Task: estimate the r2SCAN with the coupling to phonons result for A15 Nb3Sn (Pm-3n).
Answer: Sommerfeld constant γ from r2SCAN 36.81 mJ/(mol K²)
In the lab, Nb3Sn (Pm-3n) shows a Sommerfeld coefficient of 54.8 mJ/(mol K²) (A15).

Task: estimate the r2SCAN with the coupling to phonons result for rock-salt TaC (Fm-3m).
Answer: Sommerfeld constant γ from r2SCAN 2.76 mJ/(mol K²)
In the lab, TaC (Fm-3m) shows a Sommerfeld coefficient of 3.2 mJ/(mol K²) (nearly stoichiometric, composition closest to 1:1).